Calculated properties

## Ac3PdPt2Sn3 [P-62m]
r2SCAN meta-GGA results
cell volume: 232.7 Å³
number of atoms in the cell: 9
volume per atom: 25.85 Å³

## rock-salt BeTe
GGA-PBEsol results
cell volume: 149.4 Å³
number of formula units Z: 4

## CuORb [Cmcm]
r2SCAN meta-GGA results
cell volume (Z = 4): 282.0 Å³
volume per atom: 23.50 Å³

## CdGaAlSe3Te [P1]
MS0 results
cell volume: 196.9 Å³
number of atoms in the cell: 7
volume per atom: 28.13 Å³

## CaMg15Si8 [F-43m]
r2SCAN meta-GGA results
cell volume: 2092 Å³
number of formula units Z: 4

## Ir5Pt2 [R-3m]
r2SCAN meta-GGA results
cell volume (hexagonal axes, Z = 3): 304.7 Å³

## Hf3O5 [P21]
r2SCAN meta-GGA results
cell volume (Z = 10): 968.0 Å³

## BeLi2SnTe4 [I-4]
r2SCAN+rVV10 results
cell volume: 467.2 Å³
number of atoms in the cell: 16